Calculated properties

Formula; Symmetry; Method; Electron-phonon coupling constant λ; measured
ZrTa3C4; P4/mmm; linear response in PBEsol; 0.73; -
Ra2AuPb; Fm-3m; linear response in PBEsol; 0.53; -
PtCuBe2; I4/mmm; linear response in r2SCAN; 0.56; -
LaIrIn5; P4/mmm; linear response in PBEsol; 0.26; -
PdAu3; I4/mmm; linear response in PBEsol; 0.11; -
rock-salt NbC; Fm-3m; linear response in r2SCAN; 1.00; electron–phonon coupling constant = 0.7 (NaCl type, by McMillan's formula, derived from measured Tc and Debye temperature)
ScHf3Ti2C; R3m; linear response in PBEsol; 0.43; -
ScNbRu2; Fm-3m; linear response in PBEsol; 0.07; -